DFT results

[r2SCAN+rVV10] monoclinic ZnSO4·H2O (space group C2/c): crystal density = 3.44 g/cm^3, ΔE vs. competing phases = -25 meV atom⁻¹, atomisation energy per atom = 4.10 eV atom⁻¹; vs measured: density = 3.28 g/cm³ (288 K)
[r²SCAN] Fe82Nb18 metallic glass (remark: a learned potential made the glass): volumetric mass density = 7.93 g/cm^3
[r²SCAN] Ti2Zn (space group Cmcm): crystal density = 5.56 g/cm^3
[r²SCAN] KNaTiF6 (space group P63/mmc): crystal density = 2.69 g/cm^3, ΔE vs. competing phases = 151 meV atom⁻¹, atomisation energy per atom = 4.67 eV atom⁻¹
[r²SCAN] Zr3MoCo2Cu2 (space group P4mm): crystal density = 8.149 g/cm^3, average nearest-neighbour interatomic distance = 2.611 Å, lattice parameter along the a axis = 4.478 Å, lattice constant c = 6.245 Å, mean distance between the zirconium site and the 14 closest atoms = 2.983 Å
[r2SCAN+rVV10] a-SiO2-MgO-TiO2-B2O3 (21.8 mol% MgO, 12.4 mol% TiO2 and 3.6 mol% B2O3, balance SiO2) (remark: a learned potential made the glass): mass per unit volume = 2.608 g/cm^3, tensile modulus = 77.204 GPa, average coordination number of the cations = 4.218, bond length (mean) = 1.746 Å, energy of formation from the elements = -2.970 eV atom⁻¹
[r2SCAN+rVV10] a-GeO2-La2O3-Nb2O5-PbO (27 mol% PbO, 17.6 mol% La2O3 and 17.6 mol% Nb2O5, balance GeO2) (remark: a learned potential made the glass): mass per unit volume = 5.873 g/cm^3, tensile modulus = 65.171 GPa, average coordination number of the cations = 5.687, bond length (mean) = 2.216 Å, energy of formation from the elements = -2.589 eV atom⁻¹
[r²SCAN] monoclinic Sc6Ni3Zn3BC2 (space group C2/m): crystal density = 4.833 g/cm^3, average nearest-neighbour interatomic distance = 2.222 Å, lattice parameter along the a axis = 9.851 Å, lattice parameter b = 6.445 Å, lattice constant c = 7.480 Å, β (conventional cell) = 101.7 deg
[r2SCAN+rVV10] trigonal Li26AgBi9 (space group P31m): crystal density = 5.37 g/cm^3, ΔE vs. competing phases = 5 meV atom⁻¹, atomisation energy per atom = 2.49 eV atom⁻¹
[r²SCAN] La2Pt3CuP4 (space group P-4m2): crystal density = 9.80 g/cm^3
[r²SCAN] tetragonal ZrZnBi (space group I4/mmm): crystal density = 8.883 g/cm^3, average nearest-neighbour interatomic distance = 2.911 Å, lattice parameter along the a axis = 4.376 Å, lattice constant c = 14.28 Å, mean distance between the zirconium site and the 12 closest atoms = 3.066 Å
[r²SCAN] tetragonal Sc3Nb7Al2 (space group P4/mmm): crystal density = 6.14 g/cm^3, ΔE vs. competing phases = 56 meV atom⁻¹, atomisation energy per atom = 5.47 eV atom⁻¹, DOS at EF = 1.11 per eV per atom